Simulation summary

Task: estimate the r2SCAN result for a random alloy of LuV0.75As0.25O4 in I41/amd.
Answer: average V–O nearest-neighbor distance 1.71 Å and average As–O nearest-neighbor distance 1.69 Å

Q: What does r2SCAN give for a random alloy of Nb0.75Ta0.25B2 in P6/mmm?
A: The average Nb–B nearest-neighbor distance is 2.44 Å and the average Ta–B nearest-neighbor distance is 2.44 Å.

Q: What does r2SCAN give for a random solid solution of (CoxRh1−x)2MnGe (x = 0.25) in Fm-3m?
A: The average Co–Mn nearest-neighbor distance is 2.54 Å, the average Co–Ge nearest-neighbor distance is 2.55 Å, the average Rh–Mn nearest-neighbor distance is 2.60 Å and the average Rh–Ge nearest-neighbor distance is 2.60 Å.

Q: What does r2SCAN+U give for a random alloy of FeTiO3 in R-3c?
A: The average Fe–O nearest-neighbor distance is 2.14 Å and the average Ti–O nearest-neighbor distance is 2.00 Å.

Q: What does r2SCAN give for a random alloy of Cu0.746Rh0.254 in Fm-3m?
A: The average first-neighbour Cu–Cu interatomic distance is 2.57 Å, the average Cu–Rh nearest-neighbor distance is 2.60 Å and the average first-neighbour Rh–Rh interatomic distance is 2.61 Å.

Task: estimate the r2SCAN+U result for a random solid solution of LaTixRh1−xO3 (x = 0.5) in Pnma.
Answer: average Ti–O nearest-neighbor distance 1.98 Å and average Rh–O nearest-neighbor distance 2.17 Å

Q: What does r2SCAN+rVV10 give for a random alloy of SnS0.75Te0.25 in Pnma?
A: The average Sn–S nearest-neighbor distance is 2.65 Å and the average Sn–Te nearest-neighbor distance is 2.94 Å.

Task: estimate the r2SCAN+U result for a random alloy of CaV0.125Ti0.875O3 in Pnma.
Answer: average V–O nearest-neighbor distance 1.94 Å and average Ti–O nearest-neighbor distance 1.96 Å